Q: What does r²SCAN+U give for Ni2MnSbO6 [#1]?
A: The C24 is 12.6 GPa, the C25 is -10.1 GPa, the C26 is -5.0 GPa, the C34 is 20.0 GPa, the C35 is -11.0 GPa and the C36 is 0.8 GPa.

Task: estimate the r²SCAN result for a neutral Al vacancy in GaAlSSe2 [Cc] (30-atom cell).
Answer: net spin magnetization integrated over the cell 1 μ_B and highest spin magnetic moment among all atomic sites 0.322 μ_B

Q: What does r²SCAN+rVV10 give for YbLu2Po4 [#10]?
A: The C_abs/V of a small sphere in water (400–700 nm) is 7.1 μm²/μm³ and the C_abs/V of a small sphere in water (700–1350 nm) is 1.6 μm²/μm³.

Task: estimate the r²SCAN result for Ba5AgIn4 [#123].
Answer: D(EF) 0.67 per eV per atom

Q: What does r²SCAN give for CrAl2 [Pnma]?
A: The C_abs/V of a small sphere in water (400–700 nm) is 14 μm²/μm³ and the C_abs/V of a small sphere in water (700–1350 nm) is 4.2 μm²/μm³.

Q: What does r²SCAN give for NbV4In [#216]?
A: The Nb-site Vzz is -0.13 ×10²¹ V/m², the asymmetry parameter of the electric field gradient at Nb is 0.00, the magnitude of the Nb quadrupole coupling constant is 1.01 MHz, the highest Nb NQR frequency is 0.168 MHz, the V-site Vzz is -2.77 ×10²¹ V/m² and the asymmetry parameter of the electric field gradient at V is 0.02.

Q: What does r²SCAN give for Mn5Sn [Cmmm]?
A: The D(EF) is 0.48 per eV per atom.

Q: What does r²SCAN+rVV10 give for a scandium(0001)/yttrium fluoride (111) (β-YF3 structure) stack (remark: this method failed a lab check: a work of adhesion's change between two substrates)?
A: The ideal work of separation (W_sep) is 1.43 J m-2, the work of adhesion (lesser of the work of separation and twice the metal surface energy) is 1.43 J m-2 and the equilibrium contact angle is 92.8 °.

Task: estimate the r²SCAN result for the (112) surface of Sr2Au3Ga4Si [#115] (terminated by AuGa over Sr2AuGa2Si).
Answer: surface energy 0.8 J m-2

Task: estimate the HSE06 result for interstitial gallium (Ga(i)) in β-Ga2O3.
Answer: (3+/+) charge transition level above the VBM 3.57 eV and (3+/+) charge transition level below the CBM 0.62 eV

Q: What does r²SCAN+U give for a statistically disordered mixed crystal of ZnCr1.5Fe0.5O4 [#227]?
A: The atomic volume is 10 Å3/atom.

Task: estimate the r²SCAN result for CSi3 [#59] (remark: without LO-TO splitting).
Answer: highest phonon wavenumber at q = 0 (without LO–TO splitting) 793 cm⁻¹

Q: What does r²SCAN+rVV10 give for a dilute Sc solute in hexagonal Sb2Te [P-3m1] (remark: it replaces Sb)?
A: The ΔH_sol at saturation is 0.22 eV and the misfit volume ΔV is -4.5 Å³ per solute atom.

Task: estimate the r²SCAN result for MgZnGe2O6 [C2/c].
Answer: electron Fröhlich coupling constant 1.61, polaronic binding energy of a conduction electron 107 meV, electron polaron mass 0.45 m₀ and mean polar LO phonon energy 65 meV

Q: What does r²SCAN+rVV10 give for Rb2PaU2Se6 [#12]?
A: The unsigned on-site spin magnetic moment (Pa, w/ SOC) is 1.01 μ_B, the unsigned on-site spin magnetic moment (U, w/ SOC) is 2.45 μ_B and the total spin magnetization with SOC is 6.71 μB per formula unit.

Task: estimate the r²SCAN result for Ca8Rh2Ir [#8].
Answer: D(EF) 0.47 per eV per atom